CsPuSF<sub>2</sub> [Cmcm, #63] was studied in r2SCAN meta-GGA, where its Pu 6d partial density of states at the Fermi level per eV per Pu atom equals 0.015, its Pu 5f partial density of states at the Fermi level per eV per Pu atom equals 0.089, its S 3p partial density of states at the Fermi level per eV per S atom equals 0.007 and its F 2p partial density of states at the Fermi level per eV per F atom equals 0.00.